r2SCAN + SOC run on Ba3Sc2S6 (I4/mmm, No. 139) finished: undoped conductivity over relaxation time (a, 900 K) = 0.0022 ×10¹⁸ per Ω m s, undoped conductivity over relaxation time (c, 900 K) = 7.1e-06 ×10¹⁸ per Ω m s
r2SCAN + SOC run on Cu2MgSn3S8 (R-3m) (remark: The undoped crystal's own electrons and holes change the coefficient by 10 μV/K or more up to 10¹⁸ per cm³ at 600 K and up to 10¹⁹ at 900 K, and the second set's often at heavier doping and lower temperature too. Those values, of which some even have their sign reversed, hang on the gap, and on giving electrons and holes the same relaxation time. r2SCAN usually makes a gap too narrow. HSE06 gives these bands a gap of 1.40 eV) finished: undoped conductivity over relaxation time (600 K) = 0.0072 ×10¹⁸ per Ω m s, undoped conductivity over relaxation time (900 K) = 0.17 ×10¹⁸ per Ω m s
HSE06 + SOC run on Bi2Te3 (R3m, No. 160) finished: undoped conductivity over relaxation time (300 K) = 0.028 ×10¹⁸ per Ω m s, undoped conductivity over relaxation time (600 K) = 0.77 ×10¹⁸ per Ω m s, undoped conductivity over relaxation time (900 K) = 2.8 ×10¹⁸ per Ω m s
r2SCAN + SOC run on Ca3Si9B36C (R3m, No. 160) finished: undoped conductivity over relaxation time (a, 900 K) = 9.1e-05 ×10¹⁸ per Ω m s, undoped conductivity over relaxation time (c, 900 K) = 5e-05 ×10¹⁸ per Ω m s
HSE06 + SOC run on LiSrN (P42/mmc, No. 131) finished: undoped conductivity over relaxation time (600 K) = 8e-05 ×10¹⁸ per Ω m s, undoped conductivity over relaxation time (900 K) = 0.0061 ×10¹⁸ per Ω m s
HSE06 + SOC run on MoP2 (Cmc21, No. 36) finished: undoped conductivity over relaxation time (c, 300 K) = 81 ×10¹⁸ per Ω m s, undoped conductivity over relaxation time (c, 600 K) = 83 ×10¹⁸ per Ω m s, undoped conductivity over relaxation time (c, 900 K) = 86 ×10¹⁸ per Ω m s
r2SCAN + SOC run on Tl2CdSnTe4 (I-42m) (remark: The undoped crystal's own electrons and holes change the coefficient by 10 μV/K or more up to 10¹⁸ per cm³ at 600 K and up to 10¹⁹ at 900 K, and the second set's often at heavier doping and lower temperature too. Those values, of which some even have their sign reversed, hang on the gap, and on giving electrons and holes the same relaxation time. r2SCAN usually makes a gap too narrow. HSE06 gives these bands a gap of 0.68 eV) finished: undoped conductivity over relaxation time (a, 300 K) = 0.00018 ×10¹⁸ per Ω m s, undoped conductivity over relaxation time (a, 600 K) = 0.054 ×10¹⁸ per Ω m s, undoped conductivity over relaxation time (a, 900 K) = 0.46 ×10¹⁸ per Ω m s, undoped conductivity over relaxation time (c, 300 K) = 0.00015 ×10¹⁸ per Ω m s, undoped conductivity over relaxation time (c, 600 K) = 0.043 ×10¹⁸ per Ω m s, undoped conductivity over relaxation time (c, 900 K) = 0.36 ×10¹⁸ per Ω m s
r2SCAN + SOC run on SmMgIn (P-62m) (remark: The undoped crystal's own electrons and holes change the coefficient by 10 μV/K or more up to 10²⁰ per cm³ at 300 K, up to 10²¹ at 600 K and up to 10²¹ at 900 K, and the second set's often at heavier doping and lower temperature too. Those values, of which some even have their sign reversed, hang on the overlap, and on giving electrons and holes the same relaxation time. r2SCAN can close a real gap. In the DFT code and without spin-orbit coupling, HSE06 gives these bands no gap) finished: undoped conductivity over relaxation time (a, 300 K) = 23 ×10¹⁸ per Ω m s, undoped conductivity over relaxation time (a, 600 K) = 24 ×10¹⁸ per Ω m s, undoped conductivity over relaxation time (a, 900 K) = 27 ×10¹⁸ per Ω m s, undoped conductivity over relaxation time (c, 300 K) = 78 ×10¹⁸ per Ω m s, undoped conductivity over relaxation time (c, 600 K) = 76 ×10¹⁸ per Ω m s, undoped conductivity over relaxation time (c, 900 K) = 79 ×10¹⁸ per Ω m s
r2SCAN + SOC run on Ba3Zn2As4 (C2/m, No. 12) (remark: The undoped crystal's own electrons and holes change the coefficient by 10 μV/K or more up to 10²⁰ per cm³ at 300 K, up to 10²⁰ at 600 K and up to 10²⁰ at 900 K, and the second set's often at heavier doping and lower temperature too. Those values, of which some even have their sign reversed, hang on the overlap, and on giving electrons and holes the same relaxation time. r2SCAN can close a real gap. HSE06 gives these bands no gap) finished: undoped conductivity over relaxation time (best conducting, 300 K) = 20 ×10¹⁸ per Ω m s, undoped conductivity over relaxation time (best conducting, 600 K) = 26 ×10¹⁸ per Ω m s, undoped conductivity over relaxation time (best conducting, 900 K) = 32 ×10¹⁸ per Ω m s, undoped conductivity over relaxation time (second, 300 K) = 17 ×10¹⁸ per Ω m s, undoped conductivity over relaxation time (second, 600 K) = 23 ×10¹⁸ per Ω m s, undoped conductivity over relaxation time (second, 900 K) = 27 ×10¹⁸ per Ω m s
HSE06 + SOC run on Cu2CdSnSeS3 (Cm, No. 8) finished: undoped conductivity over relaxation time (best conducting, 600 K) = 0.00041 ×10¹⁸ per Ω m s, undoped conductivity over relaxation time (best conducting, 900 K) = 0.018 ×10¹⁸ per Ω m s, undoped conductivity over relaxation time (second, 600 K) = 0.00038 ×10¹⁸ per Ω m s, undoped conductivity over relaxation time (second, 900 K) = 0.017 ×10¹⁸ per Ω m s, undoped conductivity over relaxation time (third, 600 K) = 0.00035 ×10¹⁸ per Ω m s, undoped conductivity over relaxation time (third, 900 K) = 0.016 ×10¹⁸ per Ω m s
r2SCAN + SOC run on wurtzite CdSe (P63mc, No. 186) (remark: The undoped crystal's own electrons and holes change the coefficient by 10 μV/K or more up to 10¹⁸ per cm³ at 900 K, and the second set's often at heavier doping and lower temperature too. Those values hang on the gap, and on giving electrons and holes the same relaxation time. r2SCAN usually makes a gap too narrow. HSE06 gives these bands a gap of 1.45 eV) finished: undoped conductivity over relaxation time (600 K) = 0.00018 ×10¹⁸ per Ω m s, undoped conductivity over relaxation time (900 K) = 0.0095 ×10¹⁸ per Ω m s
HSE06 + SOC run on anti-Ruddlesden–Popper Ba4As2O finished: undoped conductivity over relaxation time (a, 600 K) = 6.8e-05 ×10¹⁸ per Ω m s, undoped conductivity over relaxation time (a, 900 K) = 0.0052 ×10¹⁸ per Ω m s, undoped conductivity over relaxation time (c, 600 K) = 1.6e-05 ×10¹⁸ per Ω m s, undoped conductivity over relaxation time (c, 900 K) = 0.0013 ×10¹⁸ per Ω m s
r2SCAN + SOC run on Tl3SbS3 (R3m) (remark: The undoped crystal's own electrons and holes change the coefficient by 10 μV/K or more up to 10¹⁸ per cm³ at 900 K, and the second set's often at heavier doping and lower temperature too. Those values hang on the gap, and on giving electrons and holes the same relaxation time. r2SCAN usually makes a gap too narrow. HSE06 gives these bands a gap of 1.58 eV) finished: undoped conductivity over relaxation time (a, 900 K) = 0.0028 ×10¹⁸ per Ω m s, undoped conductivity over relaxation time (c, 900 K) = 0.0050 ×10¹⁸ per Ω m s
HSE06 + SOC run on AgIn2PSe2 (I-4m2, No. 119) finished: undoped conductivity over relaxation time (600 K) = 0.0013 ×10¹⁸ per Ω m s, undoped conductivity over relaxation time (900 K) = 0.037 ×10¹⁸ per Ω m s
r2SCAN + SOC run on InAsSe3 (C2/m, No. 12) (remark: The undoped crystal's own electrons and holes change the coefficient by 10 μV/K or more up to 10¹⁹ per cm³ at 600 K and up to 10²⁰ at 900 K, and the second set's often at heavier doping and lower temperature too. Those values, of which some even have their sign reversed, hang on the gap, and on giving electrons and holes the same relaxation time. r2SCAN usually makes a gap too narrow. HSE06 gives these bands a gap of 0.87 eV) finished: undoped conductivity over relaxation time (300 K) = 0.0015 ×10¹⁸ per Ω m s, undoped conductivity over relaxation time (600 K) = 0.22 ×10¹⁸ per Ω m s, undoped conductivity over relaxation time (900 K) = 1.3 ×10¹⁸ per Ω m s
HSE06 + SOC run on SnNS (P21/c, No. 14) finished: undoped conductivity over relaxation time (best conducting, 900 K) = 0.00023 ×10¹⁸ per Ω m s, undoped conductivity over relaxation time (second, 900 K) = 0.00023 ×10¹⁸ per Ω m s
r2SCAN + SOC run on Pt2NiGe (Fmmm, No. 69) (remark: The undoped crystal's own electrons and holes change the coefficient by 10 μV/K or more up to 10²¹ per cm³ at 300 K, up to 10²¹ at 600 K and up to 10²¹ at 900 K, and the second set's often at heavier doping and lower temperature too. Those values, of which some even have their sign reversed, hang on the overlap, and on giving electrons and holes the same relaxation time. HSE06 gives these bands no gap) finished: undoped conductivity over relaxation time (c, 300 K) = 46 ×10¹⁸ per Ω m s, undoped conductivity over relaxation time (c, 600 K) = 51 ×10¹⁸ per Ω m s, undoped conductivity over relaxation time (c, 900 K) = 59 ×10¹⁸ per Ω m s
r2SCAN + SOC run on CaSn4Se5 (Immm, No. 71) (remark: The undoped crystal's own electrons and holes change the coefficient by 10 μV/K or more up to 10¹⁸ per cm³ at 300 K, up to 10¹⁹ at 600 K and up to 10¹⁹ at 900 K, and the second set's often at heavier doping and lower temperature too. Those values hang on the gap, and on giving electrons and holes the same relaxation time. r2SCAN usually makes a gap too narrow. HSE06 gives these bands a gap of 0.23 eV) finished: undoped conductivity over relaxation time (c, 300 K) = 0.060 ×10¹⁸ per Ω m s, undoped conductivity over relaxation time (c, 600 K) = 0.48 ×10¹⁸ per Ω m s, undoped conductivity over relaxation time (c, 900 K) = 1.2 ×10¹⁸ per Ω m s
r2SCAN + SOC run on wurtzite CdO (P63mc) (remark: The undoped crystal's own electrons and holes change the coefficient by 10 μV/K or more up to 10¹⁹ per cm³ at 300 K, up to 10²⁰ at 600 K and up to 10²⁰ at 900 K, and the second set's often at heavier doping and lower temperature too. Those values, of which some even have their sign reversed, hang on the gap, and on giving electrons and holes the same relaxation time. r2SCAN usually makes a gap too narrow. HSE06 gives these bands a gap of 1.10 eV) finished: undoped conductivity over relaxation time (a, 300 K) = 0.093 ×10¹⁸ per Ω m s, undoped conductivity over relaxation time (a, 600 K) = 0.91 ×10¹⁸ per Ω m s, undoped conductivity over relaxation time (a, 900 K) = 2.4 ×10¹⁸ per Ω m s, undoped conductivity over relaxation time (c, 300 K) = 0.058 ×10¹⁸ per Ω m s, undoped conductivity over relaxation time (c, 600 K) = 0.65 ×10¹⁸ per Ω m s, undoped conductivity over relaxation time (c, 900 K) = 1.8 ×10¹⁸ per Ω m s
r2SCAN + SOC run on LiNbO3-type PbZnO3 (remark: The undoped crystal's own electrons and holes change the coefficient by 10 μV/K or more up to 10¹⁹ per cm³ at 300 K, up to 10²⁰ at 600 K and up to 10²¹ at 900 K, and the second set's often at heavier doping and lower temperature too. Those values, of which some even have their sign reversed, hang on the gap, and on giving electrons and holes the same relaxation time. r2SCAN usually makes a gap too narrow. HSE06 gives these bands a gap of 1.19 eV) finished: undoped conductivity over relaxation time (a, 300 K) = 0.047 ×10¹⁸ per Ω m s, undoped conductivity over relaxation time (a, 600 K) = 1.1 ×10¹⁸ per Ω m s, undoped conductivity over relaxation time (a, 900 K) = 3.5 ×10¹⁸ per Ω m s, undoped conductivity over relaxation time (c, 300 K) = 0.045 ×10¹⁸ per Ω m s, undoped conductivity over relaxation time (c, 600 K) = 1.1 ×10¹⁸ per Ω m s, undoped conductivity over relaxation time (c, 900 K) = 3.3 ×10¹⁸ per Ω m s
HSE06 + SOC run on ScRhSi2 (Pnma) finished: undoped conductivity over relaxation time (c, 300 K) = 32 ×10¹⁸ per Ω m s, undoped conductivity over relaxation time (c, 600 K) = 32 ×10¹⁸ per Ω m s, undoped conductivity over relaxation time (c, 900 K) = 32 ×10¹⁸ per Ω m s
r2SCAN + SOC run on AuTe2Cl (Cmcm, No. 63) (remark: The undoped crystal's own electrons and holes change the coefficient by 10 μV/K or more up to 10²⁰ per cm³ at 300 K, up to 10²⁰ at 600 K and up to 10²⁰ at 900 K, and the second set's often at heavier doping and lower temperature too. Those values, of which some even have their sign reversed, hang on the overlap, and on giving electrons and holes the same relaxation time. r2SCAN can close a real gap. HSE06 gives these bands no gap) finished: undoped conductivity over relaxation time (c, 300 K) = 24 ×10¹⁸ per Ω m s, undoped conductivity over relaxation time (c, 600 K) = 28 ×10¹⁸ per Ω m s, undoped conductivity over relaxation time (c, 900 K) = 34 ×10¹⁸ per Ω m s
r2SCAN + SOC run on Li2CeN2 (P-3m1, No. 164) (remark: The undoped crystal's own electrons and holes change the coefficient by 10 μV/K or more up to 10¹⁸ per cm³ at 900 K, and the second set's often at heavier doping and lower temperature too. Those values hang on the gap, and on giving electrons and holes the same relaxation time. r2SCAN usually makes a gap too narrow. HSE06 gives these bands a gap of 2.68 eV) finished: undoped conductivity over relaxation time (a, 900 K) = 0.0041 ×10¹⁸ per Ω m s, undoped conductivity over relaxation time (c, 900 K) = 0.0045 ×10¹⁸ per Ω m s
r2SCAN + SOC run on Ge2TeSe (Pm, No. 6) (remark: The undoped crystal's own electrons and holes change the coefficient by 10 μV/K or more up to 10¹⁸ per cm³ at 300 K, up to 10¹⁹ at 600 K and up to 10²⁰ at 900 K, and the second set's often at heavier doping and lower temperature too. Those values hang on the gap, and on giving electrons and holes the same relaxation time. r2SCAN usually makes a gap too narrow. HSE06 gives these bands a gap of 0.11 eV) finished: undoped conductivity over relaxation time (300 K) = 0.40 ×10¹⁸ per Ω m s, undoped conductivity over relaxation time (600 K) = 1.9 ×10¹⁸ per Ω m s, undoped conductivity over relaxation time (900 K) = 5.0 ×10¹⁸ per Ω m s